| formula | symmetry | functional | remark | result |
|---|---|---|---|---|
| ordered AlP0.25Sb0.75 | Cmmm | PET-OMat-S (machine-learned potential) | doubtful: it relaxed to a cell whose proportions differ from the given one's by over 8% | unit cell volume 330.7 Å³; number of atoms in the cell 16 |
| Ti2SrBaO6 | P4mm | rigid-ion Morse (force field) | doubtful | conventional cell volume 124.5 Å³; number of atoms in the cell 10 |